CrMoSe₄ [P-6m2, No. 187] | r²SCAN+rVV10 | vibrational free energy (50 K) 36 meV/atom | vibrational free energy (100 K) 33 meV/atom | vibrational free energy (200 K) 17 meV/atom | vibrational free energy (298 K) -10 meV/atom | vibrational free energy (600 K) -133 meV/atom | vibrational free energy (1000 K) -355 meV/atom
Mg₄PdIn [I4/mcm, No. 140] | DFT-r2SCAN | quadrupole coupling size (In) 103 MHz | highest NQR line (In) 17.2 MHz
TlMgScCl6 [P-31c] | DFT-HSE06 | calculated band gap 4.5 eV
K₂BaUF₈ [I-4m2, No. 119] | r²SCAN+U | volume 18 Å³ per atom
Mg₂AlTaO₆ [Fm-3m, No. 225] | RPA@r²SCAN | formation energy -2.7 eV per atom
Ca₆Ag₅Sb [Immm, No. 71] | DFT-r2SCAN | states at the Fermi level 0.44 per eV per atom
Hf₂NiPdSn₂ [Pm, No. 6] | DFT-r2SCAN | electrons per atom (filled shells, Sn 5s) 1.3 | band centre from the valence band top (filled shells, Sn 5s) -7.95 eV | electrons per atom (filled shells, Sn 5p) 3.1 | band centre from the valence band top (filled shells, Sn 5p) -2.84 eV
MgCuAuIn [F-43m, No. 216] | DFT-r2SCAN | shear modulus 21.6 GPa | Young's modulus 60.3 GPa | Poisson ratio 0.40 | density 9.64 g/cm³ | hydrostatic bulk modulus 97.8 GPa | universal anisotropy index 19
Ta₄Pd₃S₁₆ [C2/m, No. 12] | DFT-HSE06 | calculated band gap with spin-orbit coupling 0.00 eV
Ti₆ON [P-31c, No. 163] | PBEsol+DMFT at 600 K with a fixed double counting | magnetic ions' share of the states at the poorer edge of the gap by DMFT, taken as 0 if there is no gap or a wide band sets it 0.00 %
A-type La₂O₃, N-Ge pair (NO–GeLa) | DFT-r2SCAN (remark: Ge_La–N_O(+8) may not be converged; Ge_La–N_O(+6) may not be converged) | transition level above valence band (+8/+6) -0.32 eV
GdAgOSe [P4/nmm, No. 129] | PET-OMat-S+D3(BJ) (machine-learned potential) | volume 18 Å³ per atom
Hf6CoPd2 [Amm2] | DFT-r2SCAN | volume 19 Å³ per atom
RbLuCuS₃ [Cmcm, No. 63] | DFT-HSE06 | calculated least direct gap 0.84 eV
RbAgS [P63/mmc] | DFT (LDA) (remark: doubtful: the gap is so narrow that the bands may be inverted) | electron effective mass 0.06 electron masses
Sr₈Rh₂N [C2/m, No. 12] | r²SCAN+rVV10 | electrons per atom (filled shells, Rh 4d) 9.1 | band centre from the Fermi level (filled shells, Rh 4d) -1.62 eV | electrons per atom (filled shells, N 2p) 4.8 | band centre from the Fermi level (filled shells, N 2p) -2.01 eV
Ge (111)/HfW₂ interface | DFT-r2SCAN | interface energy 0.48 J/m²
K₃Cu₃P₂ [R-3m, No. 166] | DFT-r2SCAN | strongest Raman line 331 cm-1 | strongest Raman line percent of area 84 | strongest Raman line efficiency 1000 ×10⁻⁹ per cm per sr | total Raman efficiency 1200 ×10⁻⁹ per cm per sr | mean electronic permittivity 6.74
Ca₂Ta₂O₇ [C2/m, No. 12], conduction electrons | HSE06 with spin–orbit coupling | Seebeck coefficient at 600 K (doping 1e+18 per cm³) -784 μV/K | Seebeck coefficient at 600 K (doping 1e+19 per cm³) -586 μV/K | Seebeck coefficient at 600 K (doping 1e+20 per cm³) -387 μV/K | Seebeck coefficient at 600 K (doping 1e+21 per cm³) -184 μV/K
MnFeAl2 [P4/mmm] | DFT-r2SCAN | shear modulus 77 GPa | Young's modulus 189 GPa
RbCuScTe₃ [Cmcm, No. 63] | r²SCAN+rVV10 | states at Fermi level with spin-orbit coupling 0.36 per eV per atom
W3Se4S2 [P-6m2], Se vacancy, site 2g at 0 0 0.4, in the growth that favours it most | r²SCAN+rVV10 with HSE06 band edges (remark: The perfect crystal gains by a distortion that a defect or a carrier set off in another calculation, so it is probably unstable at 0 K, and these numbers are for the undistorted form) | formation energy with Fermi level in mid gap 1.93 eV
Pd₂TaAl [P4/mmm, No. 123] | DFT-r2SCAN | shear modulus 77.9 GPa | Young's modulus 207 GPa | Poisson ratio 0.33 | density 11.6 g/cm³ | hydrostatic bulk modulus 199 GPa | universal anisotropy index 0.79
trigonal La₂O₃ (0001) covered by TbMg (111) | r²SCAN+rVV10 with HSE06 band edges (remark: this method failed a lab check: a barrier's change between two metals on one substrate; 4f levels left out) | electron barrier 1.12 eV | hole barrier 4.15 eV
BaMnO3 [P63cm] | r²SCAN+U | gap slope with pressure 3.3 meV/GPa | calculated gap slope with log volume -0.25 eV | calculated least direct gap slope with log volume -0.25 eV | log moment slope with log volume 0.31 | hydrostatic bulk modulus 75.1 GPa
Cu₅Si₂Te₇ [C2, No. 5] | r²SCAN+rVV10 | states at Fermi level with spin-orbit coupling 0.30 per eV per atom
SrPd₄Pt [Cmmm, No. 65] | DFT-r2SCAN (remark: metallic, and in good metals electrons carry most of the heat) | bulk over shear modulus 2.36 | longitudinal sound speed 4.40 km/s | transverse sound speed 2.29 km/s | mean sound speed 2.56 km/s | Debye temperature 288 K | minimum lattice thermal conductivity 0.71 W/(m K)
EuHgPb [P63mc] | DFT-r2SCAN (remark: metallic, and in good metals electrons carry most of the heat) | bulk over shear modulus 1.81 | longitudinal sound speed 2.65 km/s | transverse sound speed 1.49 km/s | mean sound speed 1.66 km/s | Debye temperature 161 K | minimum lattice thermal conductivity 0.33 W/(m K)
Pr2O2S [P-3m1] | DFT-r2SCAN (remark: 4f levels left out) | energy above hull 0.0 meV/atom | density 5.97 g/cm³; vs observed: density 6.16 g/cm³ (hexagonal)
NiRh₂Pt [P4mm, No. 99] | r²SCAN with spin–orbit coupling | magnetic anisotropy constant 3.17 MJ/m³
In₄GaN₅ [Immm, No. 71] | PET-MAD-S 1.6 (machine-learned potential) | formation energy 0.0 eV per atom
Ta2GaC MAX phase [P63/mmc] | DFT-r2SCAN | mean linear thermal expansion (1000 K) 7.9 ppm/K | mean linear thermal expansion (1300 K) 8.1 ppm/K